Calculated properties

- BiRuS [P21/c], at 600 K: DFT-r2SCAN phononic part of the thermal conductivity for heat flow along the crystallographic a axis 7.8 W m⁻¹ K⁻¹, b-direction phonon thermal conductivity kph 7.0 W m⁻¹ K⁻¹, κph ∥ c 7.6 W m⁻¹ K⁻¹